At the r2SCAN level, CrFe2Ge2Sb (space group Amm2) shows a net spin moment of 1.08 μ_B/atom.